First-principles data

- K2SrNpCl8 in P2/m: HSE calculated bandgap 2.35 eV